First-principles data

Ga₆Nd (P4/nbm); r²SCAN; avg. Bader vol. (Nd): 21.0 Å^3; avg. Bader vol. (Ga): 19.4 Å^3
GaGeTe on SnSe; r2SCAN+rVV10 with HSE06 band edges; conduction band offset E_c(GaGeTe) − E_c(SnSe): -0.601 eV
FeTlKCl₅ (C2/c); HSE; calculated band gap: 2.7 eV
Ga₅VTi₄ (P4/mmm); r²SCAN; stiffness coefficient c11: 221 GPa; stiffness coefficient c12: 50.6 GPa; stiffness coefficient c13: 86.8 GPa; stiffness coefficient c33: 203 GPa; stiffness coefficient c44: 117 GPa; stiffness coefficient c66: 46.2 GPa
germanium diiodide (GeI₂) (P6₃mc); r2SCAN+rVV10; convex hull distance ΔE_hull: 0.0 meV atom⁻¹; cohesion energy: 2.63 eV atom⁻¹; mass per unit volume: 5.08 g/cm³; formation energy with SOC: -0.295 eV atom⁻¹ [experiment: GeI2 (P-3m1): cohesive energy = 2.31 eV per atom (heats of formation), formation enthalpy = -92 kJ/mol (298 K)]
Mg2InSbN4 (Pmn21), holes; r2SCAN+SOC; maximum S²σ/τ at 300 K: 14 ×10¹⁰ W/(m K² s); maximum S²σ/τ at 600 K: 33 ×10¹⁰ W/(m K² s); maximum S²σ/τ at 900 K: 44 ×10¹⁰ W/(m K² s)
I4/mcm Fe₂B(001) on a Pm3̄m AuZn(100) substrate; r2SCAN+rVV10; separation work: 3.20 J/m²; shortest interatomic distance across the interface: 2.22 angstrom; ΔΦ (Fe₂B relative to AuZn): 0.337 eV
Al₃Ga₂InP₆ (P4̄m2); PBEsol+D3 (remark: doubtful); CBM effective mass: 0.39 m₀
pentahydroborite (CaB₂O(OH)₆·2H₂O); r2SCAN+rVV10; shear modulus μ: 27.7 GPa; modulus of elasticity in tension: 70.3 GPa; Poisson ratio: 0.27; mass per unit volume: 2.11 g/cm³; bulk modulus of elasticity: 50.0 GPa; A^U: 0.40 [experiment: density = 2 g/cm³ (pentahydroborite)]
Zn₄Pt₃Rh (P4/mmm); WC; DOS near E_F (about ±0.2 eV): 0.221 states/eV per atom
Ti₄C₃P (R3̄m); r²SCAN (remark: metallic, and in good metals electrons carry most of the heat); B/G ratio: 1.41; longitudinal speed of sound: 9.55 km s⁻¹; speed of sound (transverse waves): 5.76 km s⁻¹; average elastic wave velocity v_m: 6.37 km s⁻¹; T_D: 843 K; lower limit of lattice thermal conductivity: 2.3 W m-1 K-1
C4H10CuN12 (P21/c); r2SCAN+rVV10; bulk modulus: 26 GPa